First-principles data

Compound, Symmetry, Method, 50 K vibrational entropy [J/(mol K)], 100 K vibrational entropy [J/(mol K)], 200 K vibrational entropy [J/(mol K)], 298 K vibrational entropy [J/(mol K)], 600 K vibrational entropy [J/(mol K)], 1000 K vibrational entropy [J/(mol K)]
anti-Ruddlesden-Popper Ca4Sb2O, I4/mmm, r²SCAN+rVV10, 24.5, 80.5, 172.2, 234.5, 352.1, 440.3
PdP₃O₉, "P1̄, No. 2", DFT-r2SCAN, 14, 49, 127, 198, 367, 515
pyrite-type CdSe₂, -, r²SCAN+rVV10, 21.6, 53.4, 97.5, 125.7, 177.0, 215.1
Co7Ir, Fm-3m, DFT-r2SCAN, 11.2, 60.0, 159.2, 230.4, 364.0, 464.8